Computed values

Nb₂Hf₂SeS₃Te₄ (space group P1, no. 1); r2SCAN+D3(BJ); ΔE_mix vs. Cm HfNbSe₂Te₂ and Cm HfNbS₂Te₂ 4.646 meV atom⁻¹